Simulation summary

At the r2SCAN level, Sr3Al2N4 (Pnna, #52) shows an average partial charge on strontium by Bader partitioning of 1.45 e, an average partial charge on aluminum by Bader partitioning of 2.43 e and an average partial charge on nitrogen by Bader partitioning of -2.31 e.
At the r2SCAN level, Sc3TiC2S2 (P3m1, #156) shows an average partial charge on scandium by Bader partitioning of 1.74 e, an average partial charge on titanium by Bader partitioning of 1.73 e, an average partial charge on carbon by Bader partitioning of -2.11 e and an average partial charge on sulfur by Bader partitioning of -1.36 e.
According to r2SCAN+rVV10, C2H18N8O8P2 (P-1, #2) has an average partial charge on carbon by Bader partitioning of 1.82 e, an average partial charge on hydrogen by Bader partitioning of 0.52 e, an average partial charge on phosphorus by Bader partitioning of 3.87 e, an average partial charge on oxygen by Bader partitioning of -1.51 e and an average partial charge on nitrogen by Bader partitioning of -1.08 e.
At the r2SCAN level, L12 Pd3Pb shows an average partial charge on palladium by Bader partitioning of -0.22 e and an average partial charge on lead by Bader partitioning of 0.66 e.
At the r2SCAN+rVV10 level, TeSe2 (R-3m, #166) shows an average partial charge on tellurium by Bader partitioning of 0.89 e and an average partial charge on selenium by Bader partitioning of -0.44 e.
According to r2SCAN, W3RuIr2 (P4/mmm, #123) has an average partial charge on tungsten by Bader partitioning of 0.80 e, an average partial charge on ruthenium by Bader partitioning of -0.60 e and an average partial charge on iridium by Bader partitioning of -0.91 e.
According to r2SCAN, Na3YbF7 (Cm, #8) has an average partial charge on sodium by Bader partitioning of 0.91 e, an average partial charge on ytterbium by Bader partitioning of 2.50 e and an average partial charge on fluorine by Bader partitioning of -0.75 e.
At the r2SCAN level, Sr2HgO2Br2 (C2/m, #12) shows an average partial charge on strontium by Bader partitioning of 1.61 e, an average partial charge on mercury by Bader partitioning of 0.84 e, an average partial charge on oxygen by Bader partitioning of -1.24 e and an average partial charge on bromine by Bader partitioning of -0.79 e.